First-principles data

r²SCAN+rVV10 predicts that In2Te3 (space group Imm2) (at 600 K) has a 50% thermal conductivity accumulation frequency of 31 1/cm and a 90% thermal conductivity accumulation frequency of 60 1/cm.
r²SCAN+rVV10 with HSE06 band edges predicts that the point defect N_{Se} in aluminium selenide (space group Cc) (4a (0.16, 0.08, 0.38)) (remark: further charges may be stable) has an emission linewidth at 300 K for electron capture by the 0 charge state of 0.33 eV.